First-principles data

monoclinic ordered Ge0.25Si0.75 (space group P2_1/m, monoclinic) | GFN1-xTB (tight binding) | volume of the conventional unit cell 180.2 Å³ | number of atoms in the cell 8
cubic Sr3Pd4H12 (space group Im-3m, cubic) | r²SCAN | volume of the conventional unit cell (Z = 2) 418.8 Å³ | volume per atom 11.02 Å³
HfZr2N4 (space group Cmc21) | r²SCAN | volume of the conventional unit cell (28 atoms) 339.4 Å³ | volume per atom 12.12 Å³
monoclinic Cu4MnSi2S7 (space group C2, monoclinic) | r²SCAN | volume of the conventional unit cell (28 atoms) 502.0 Å³ | volume per atom 17.93 Å³
monoclinic Au2Al (space group C2/m, monoclinic) | SG4 (remark: doubtful: it relaxed to a cell whose proportions differ from the given one's by over 8%) | volume of the conventional unit cell 197.4 Å³ | number of atoms in the cell 12
triclinic Li2Ca2BrCl5 (space group P1, triclinic) | LDA | volume of the conventional unit cell 220.1 Å³ | number of formula units Z 1
InGaAl8Sb10 (space group Cm) | PBE | volume of the conventional unit cell 1232 Å³ | number of formula units Z 2
trigonal SmMg2Cu2Sb3 (space group P3m1, trigonal) | r²SCAN | volume of the conventional unit cell (16 atoms) 361.8 Å³